First-principles data

| formula | symmetry | functional | result |
|---|---|---|---|
| PtIrSi | #216 | DFT (r2SCAN) | unit cell volume 179.2 Å³; number of formula units Z 4; volume per atom 14.93 Å³ |
| Al3CuNiCo | #38 | PET-OMat-S (machine-learned potential) | unit-cell volume (12 atoms) 147.1 Å³ |
| Fe6Al9Ge | P4mm | DFT-PBEsol | volume of the conventional unit cell 195.5 Å³; number of formula units Z 1 |
| ZnSnGe2N4 | #8 | DFT (LDA) | cell volume V 210.1 Å³; number of formula units Z 2 |
| TiPbCSn | #156 | MACE-MPA-0 (machine-learned potential) | volume of the conventional unit cell (8 atoms) 171.1 Å³; volume per atom 21.39 Å³ |
| HgCd2SnS4 | #82 | DFT (LDA) | unit cell volume (16 atoms) 419.9 Å³ |
| GaIn2S3 | #71 | DFT-PBE | volume of the conventional unit cell (Z = 2) 262.1 Å³ |
| Ta5Mo | P4/mmm | vdW-DF2 | volume of the conventional unit cell (Z = 1) 113.1 Å³ |
| A15 IrTi3 | #223 | vdW-DF-cx | cell volume (8 atoms) 122.0 Å³; volume per atom 15.25 Å³ |
| orthorhombic IrV | - | DFT-PBEsol | unit cell volume (Z = 4) 107.0 Å³; volume per atom 13.38 Å³ |
| WV4Hf | #216 | PET-OMat-S (machine-learned potential) | unit cell volume 365.0 Å³; number of atoms in the cell 24; volume per atom 15.21 Å³ |
| Ni4Y2MgSi3 | #115 | DFT (r2SCAN) | cell volume 153.6 Å³; number of formula units Z 1 |